## ZrCuIn5 in P4/mmm
r²SCAN results
heat of formation: -0.1 eV per atom

## orthorhombic Na₃AlP₂ in Ibam, #72
r²SCAN results
mean ε∞: 5.70
average static dielectric constant: 15.2
mean polar phonon frequency: 26 meV
average phonon energy ⟨ħω⟩: 25 meV

## orthorhombic Sr₅Bi₂Sb₂ in Cmce, #64
r2SCAN+rVV10 results
Vzz at the Bi nucleus: -3.35 ×10²¹ V/m²
asymmetry parameter of the electric field gradient at Bi: 0.55
magnitude of e²qQ/h at the Bi site: 34.2 MHz
highest-frequency Bi NQR line: 5.55 MHz
Vzz at the Sb nucleus: 48.6 ×10²¹ V/m²
asymmetry parameter of the electric field gradient at Sb: 0.04

## SnTe2S6 in C2/m
r2SCAN + spin-orbit coupling results
remark: The undoped crystal's own electrons and holes change the coefficient by 10 μV/K or more up to 10¹⁸ per cm³ at 600 K and up to 10¹⁹ at 900 K, and the second set's often at heavier doping and lower temperature too. Those values hang on the gap, and on giving electrons and holes the same relaxation time. r2SCAN usually makes a gap too narrow. HSE06 gives these bands a gap of 1.13 eV
600 K intrinsic carrier concentration: 4.3e+16 cm⁻³
900 K intrinsic carrier concentration: 1.3e+18 cm⁻³

## monoclinic Er(SeO₃)F in P2₁/c, #14
r²SCAN results
mean on-site interatomic force constant (IFC) for Er: 236 N/m
mean on-site interatomic force constant (IFC) for Se: 548 N/m
mean on-site interatomic force constant (IFC) for O: 229 N/m
mean on-site interatomic force constant (IFC) for F: 121 N/m

## cubic boron nitride, interstitial N (Nᵢ)
HSE results
PL band width W(300 K) for electron capture by the 0 state: 0.77 eV

## tetragonal LiSrPd in P4/nmm, #129
r²SCAN results
palladium 4d occupation number per atom: 9.8
Pd 4d-band center vs. EF (occupied states): -2.58 eV

## monoclinic In₂Se₅ in Cc, #9
r²SCAN results
remark: signs depend on the cell's orientation
NLO coefficient d11: -91.7 pm/V
NLO coefficient d13: 7.49 pm/V
NLO coefficient d33: 6.71 pm/V
NLO coefficient d31: 3.74 pm/V
NLO coefficient d32: 1.67 pm/V
NLO coefficient d12: 1.37 pm/V